Calculations on C6H6BIO2 (P-1, #2) with hybrid DFT (HSE06) yield a calculated energy gap of 4.27 eV.
Calculations on Cs4RuO4 (C2/m, #12) (T/K = 300) with r2SCAN+rVV10 yield a lattice thermal conductivity along the a axis of 0.75 W/mK, a κ_lat (b axis) of 1.1 W/mK and a c-axis lattice thermal conductivity of 0.87 W/mK.